crystal	space group	case	theory	remark	highest power factor over relaxation time (300 K) [×10¹⁰ W/(m K² s)]	highest power factor over relaxation time (600 K) [×10¹⁰ W/(m K² s)]	highest power factor over relaxation time (900 K) [×10¹⁰ W/(m K² s)]
PtCaP	Pmc21	hole carriers	r2SCAN+SOC	The undoped crystal's own electrons and holes change the coefficient by 10 μV/K or more up to 10²⁰ per cm³ at 300 K, up to 10²⁰ at 600 K and up to 10²¹ at 900 K, and the second set's often at heavier doping and lower temperature too. Those values, of which some even have their sign reversed, hang on the overlap, and on giving electrons and holes the same relaxation time. r2SCAN can close a real gap. HSE06 gives these bands no gap	1.4	3.6	6.9